Calculated properties

Compound & Space group & Method & Unit cell volume [Å³] & Number of atoms in the cell \\
\hline
face-centered cubic Ir & - & r2SCAN & 57.22 & 4 \\
YCu2Te3 & C2/m & r²SCAN+rVV10 & 645.8 & 24 \\